DFT results

Task: estimate the r2SCAN meta-GGA result for NaMg(CO₃)F (space group P-6).
Answer: unit cell volume 79.45 Å³ and number of formula units Z 1

Q: What does r2SCAN meta-GGA give for LaAuZnGe (space group Amm2)?
A: The unit cell volume is 346.7 Å³, the number of atoms in the cell is 16 and the volume per atom is 21.67 Å³.

Q: What does DFT-LDA give for rhombohedral dibismuth triselenide?
A: The unit cell volume (hexagonal axes, 15 atoms) is 408.8 Å³.

Task: estimate the r2SCAN meta-GGA result for Lu₃Sb₂S (space group P-3m1).
Answer: volume of the unit cell 149.9 Å³ and number of atoms in the cell 6

Task: estimate the r2SCAN meta-GGA result for SiO2 (space group Ibam).
Answer: unit cell volume 465.0 Å³ and number of formula units Z 12

Q: What does HSE06 hybrid DFT give for CsCl₃ (space group R-3m)?
A: The unit-cell volume (hexagonal axes, Z = 3) is 409.5 Å³ and the volume per atom is 34.13 Å³.

Q: What does MS2 give for omega-titanium?
A: The unit cell volume (3 atoms) is 50.78 Å³ and the volume per atom is 16.93 Å³.

Task: estimate the DFT-LDA result for LaTi2Si2N (space group I4/mmm).
Answer: conventional cell volume 198.8 Å³ and number of formula units Z 2